DFT results

CoVO3 in P-1 | r2SCAN | volume of the unit cell (10 atoms) 98.70 Å³
ZrCrNi4Te6 in Pm | r2SCAN+rVV10 (remark: doubtful) | volume of the unit cell 278.2 Å³ | number of formula units Z 1 | volume per atom 23.19 Å³
Th2Ni4Cu4P in Amm2 | r2SCAN | volume of the unit cell 326.5 Å³ | number of atoms in the cell 22
CaPd2Sb in R-3m | r2SCAN | volume of the unit cell (hexagonal axes, 12 atoms) 259.9 Å³ | volume per atom 21.66 Å³